We ran DFT (r2SCAN) on the interface between PtSi and ZnS(110) and found that its interfacial energy σ is 0.97 J m-2.

When the interface between VPt<sub>3</sub> and ZnO(0001) is calculated with DFT (r2SCAN), the interfacial energy σ is 1.21 J m-2.

When the interface between CaSn<sub>3</sub> and H-terminated diamond(111) is calculated with DFT (r2SCAN), the interfacial energy σ is -0.50 J m-2.

We ran DFT (r2SCAN) on the interface between HfSi<sub>2</sub> and Si(001), with segregated Te and found that its interfacial energy σ is 1.11 J m-2.

When the interface between PdGa and Si(001) is calculated with DFT (r2SCAN), the interfacial energy σ is 1.08 J m-2.

When the interface between ZrZn and InAlAs<sub>2</sub>(110) is calculated with DFT (r2SCAN), the interfacial energy σ is 0.10 J m-2.

We ran DFT (r2SCAN) on the interface between MgIr<sub>2</sub> and 6H-SiC(0001) and found that its interfacial energy σ is 0.89 J m-2.

When Er5Si3 on InAlAs2(110) is calculated with DFT (r2SCAN), the interfacial energy σ is -0.61 J m-2.